{"formula": "ScY3C2", "sg": "C2/m, #12", "xc": "r2SCAN+rVV10", "magnetic moment [μ_B/atom]": 0.09}
{"formula": "IrZr", "sg": "Cmcm, #63", "xc": "DFT (r2SCAN)", "interband imaginary permittivity ε″ at 3 eV": 16, "interband imaginary permittivity ε″ at 5 eV": 15}
{"formula": "C3H4BrCdN3S", "sg": "P21/c, #14", "xc": "r2SCAN+rVV10", "H 1s orbital occupancy per atom": 0.6, "mean energy of the filled hydrogen 1s states measured from the valence band edge [eV]": -6.02, "S 3p orbital occupancy per atom": 4.5, "mean energy of the filled sulfur 3p states measured from the valence band edge [eV]": -2.04, "Br 4p orbital occupancy per atom": 5.7, "mean energy of the filled bromine 4p states measured from the valence band edge [eV]": -1.24}
{"formula": "TlK3P2", "sg": "Ibam, #72", "xc": "DFT (r2SCAN)", "formation enthalpy [eV atom⁻¹]": -0.37}